Calculated properties

r2SCAN+rVV10 run on Ga2NiCuS4 in #7 finished: highest magnetic moment on any atom = 0.60 μ_B, μ_0M = 0.00 T, absolute DOS spin polarization at E_F = 0.00 %, energy by which FM order is favored over the best competing order = -6 meV per magnetic atom
r2SCAN+U+rVV10 run on Sn2CoO2F3 in #7 finished: highest magnetic moment on any atom = 2.62 μ_B, μ_0M = 0.00 T, energy by which FM order is favored over the best competing order = -14 meV per magnetic atom
r2SCAN run on Sn2Mo3Ti in #164 (remark: the magnetic order is undecided) finished: highest magnetic moment on any atom = 0.19 μ_B, μ_0M = 0.05 T, absolute DOS spin polarization at E_F = 26 %, energy by which FM order is favored over the best competing order = 1 meV per magnetic atom
r2SCAN run on RuNi2Fe2Mn3Zr4 in #38 finished: highest magnetic moment on any atom = 2.77 μ_B, μ_0M = 0.00 T, absolute DOS spin polarization at E_F = 0.00 %, energy by which FM order is favored over the best competing order = -42 meV per magnetic atom
r2SCAN run on Mg2IrO4 in Imma finished: highest magnetic moment on any atom = 0.46 μ_B, energy by which FM order is favored over the best competing order = -14 meV per magnetic atom
r2SCAN+U run on Fe2Cu4O5 in #7 finished: highest magnetic moment on any atom = 3.67 μ_B, μ_0M = 0.00 T, energy by which FM order is favored over the best competing order = -164 meV per magnetic atom
r2SCAN run on FeB3 in #31 finished: highest magnetic moment on any atom = 0.76 μ_B, μ_0M = 0.00 T, absolute DOS spin polarization at E_F = 0.00 %, energy by which FM order is favored over the best competing order = -17.9 meV per magnetic atom
r2SCAN+U run on Ca2Cu6Pt7AuO24 in P-1 (remark: the magnetic order is undecided) finished: highest magnetic moment on any atom = 0.67 μ_B, μ_0M = 0.14 T, energy by which FM order is favored over the best competing order = -5 meV per magnetic atom